Computed values

crystal	space group	case	method	formation energy E_f of the defect with charge +1 for a Fermi level at the top of the valence band [eV]	formation energy E_f of the defect with charge -1 for a Fermi level at the top of the valence band [eV]
CsN2H5	Pnma, No. 62	interstitial copper atom (Cu(i)), μ_i fixed by the host's decomposition phases	r2SCAN with HSE06 band edges	-1.07	6.17